Simulation summary

monoclinic C17H15ClO2 (P21, monoclinic); HSE; computed band gap 2.72 eV
hexagonal InMo3Se3 (P63/m, hexagonal); r2SCAN+rVV10; field gradient Vzz (In) 1.22 ×10²¹ V/m²; field gradient's asymmetry (In) 0.00; quadrupole coupling size (In) 22.7 MHz; highest NQR line (In) 3.78 MHz; field gradient Vzz (Mo) -6.61 ×10²¹ V/m²; field gradient's asymmetry (Mo) 0.73
tetragonal Cr2Pt8P (P4/mmm, tetragonal); r²SCAN; elastic constant (C11) 326 GPa; elastic constant (C12) 206 GPa; elastic constant (C13) 178 GPa; elastic constant (C33) 333 GPa; elastic constant (C44) 74.4 GPa; elastic constant (C66) 128 GPa
cubic TiRhAs (F-43m, cubic); r²SCAN; powder d 34.3 pm/V; largest d with pump and harmonic polarised alike 46.9 pm/V; refractive index 4.119; Miller ratio 0.008 pm/V
InAsS4 (I-4), at 300 K; r2SCAN+rVV10; lattice thermal conductivity within one 100 nm grain (a) 1.5 W/(m K); lattice thermal conductivity within one 100 nm grain (b) 1.5 W/(m K); lattice thermal conductivity within one 100 nm grain (c) 2.3 W/(m K)
LuTaO4(010) contacted by Al(110); r2SCAN+rVV10 with HSE06 band edges (remark: this method failed a lab check: a barrier's change between two metals on one substrate); electron barrier 0.474 eV; hole barrier 5.23 eV
Ag3Ga (Pm-3m), +1.6% biaxial strain in the (111) plane; DFT-LDA; lowest optical phonon at the zone centre (negative if imaginary) 83.05 cm⁻¹
LiMg2InSe4 (Ama2); B3PW91; median energy of the optical transitions 7.166 eV